First-principles data

When orthorhombic CsAg2SbSe4 [I222] is calculated with r2SCAN+rVV10, the mean electron mass is 0.72 m_e.

We ran r²SCAN on monoclinic LiP3O8 [C2/m] (remark: doubtful) and found that its mean electron mass is 0.77 m_e.

When Bi2Se2S [Pnma] is calculated with r2SCAN+rVV10, the mean electron mass is 0.45 m_e.

We ran r2SCAN+rVV10 on monoclinic C17H20ClN [P2_1] and found that its mean electron mass is 4.00 m_e.

We ran r2SCAN+rVV10 on monoclinic Rb2SrCeTe4 [P2/m] and found that its mean electron mass is 32.00 m_e.

When monoclinic Sr2YAgS4 [P2/m] is calculated with r²SCAN, the mean electron mass is 0.51 m_e.

We ran rev-vdW-DF2 on orthorhombic LiCaCl3 [Cmc2_1] and found that its mean electron mass is 0.56 m_e.

We ran r2SCAN+rVV10 on monoclinic K3SmTb2Te6 [C2/m] and found that its mean electron mass is 0.48 m_e.

When CrVO4-type InPO4 [Cmcm] is calculated with r²SCAN, the mean electron mass is 0.41 m_e.

When monoclinic CsSbS2 [P2_1/c] is calculated with r2SCAN+rVV10, the mean electron mass is 0.64 m_e.

We ran r²SCAN on rhombohedral KNaO6At2 [R3] and found that its mean electron mass is 0.40 m_e.

We ran r2SCAN+rVV10 on cubic Fr2KSbBr6 [Fm-3m] and found that its mean electron mass is 0.58 m_e.

We ran r²SCAN on monoclinic NdTmS3 [P2_1/m] and found that its mean electron mass is 0.45 m_e.

When rhombohedral PtZr3S6Se2 [R-3m] is calculated with HSE06, the mean electron mass is 0.46 m_e.

When trigonal ZrW2O8 [P-3m1] is calculated with MS-B86bl, the mean electron mass is 0.80 m_e.

We ran r2SCAN+rVV10 on monoclinic Na2Sn3Cl8 [C2/m] and found that its mean electron mass is 0.71 m_e.

When orthorhombic KBaFeO3 [Cmce] is calculated with r2SCAN+U, the mean electron mass is 36.00 m_e.

We ran r²SCAN on trigonal Na6OPo2 [P-3m1] and found that its mean electron mass is 0.16 m_e.

When monoclinic Lu2OS2 [P2_1/c] (at 2.5 GPa) is calculated with PBEsol (remark: doubtful), the mean electron mass is 1.46 m_e.

We ran r2SCAN+rVV10 on monoclinic C9H15NO7 [Cc] and found that its mean electron mass is 3.30 m_e.

We ran r²SCAN on rhombohedral Mg2AlCr3S8 [R-3m] and found that its mean electron mass is 1.40 m_e.

When monoclinic Rb3SmP2S8 [P2_1] is calculated with r2SCAN+rVV10, the mean electron mass is 0.95 m_e.

When tetragonal In4GaBr5 [I4/m] is calculated with r2SCAN+rVV10, the mean electron mass is 0.42 m_e.

When tetragonal CaAgRhF6 [P4_2nm] is calculated with r²SCAN, the mean electron mass is 7.00 m_e.